Calculated properties

crystal & space group & functional & result \\
\hline
BaCuCrTe3 & Cmcm & r2SCAN + spin-orbit coupling & orbital magnetic moment of copper with spins along the b axis -0.001 Bohr magnetons; orbital magnetic moment of chromium with spins along the b axis 0.031 Bohr magnetons; m_orb(Cu) for M ∥ a -0.003 Bohr magnetons; m_orb(Cr) for M ∥ a 0.022 Bohr magnetons \\
WMo2S5Te & P3m1 & r2SCAN+rVV10 & theoretical HOMO-LUMO gap 0.035 eV \\